First-principles data

HoNbO4 (space group C2/c) | r²SCAN | electrons per atom (filled shells, Ho 5d) 1.1 | band centre from the valence band top (filled shells, Ho 5d) -2.94 eV | electrons per atom (filled shells, Nb 4d) 2.6 | band centre from the valence band top (filled shells, Nb 4d) -3.45 eV | electrons per atom (filled shells, O 2p) 4.8 | band centre from the valence band top (filled shells, O 2p) -2.15 eV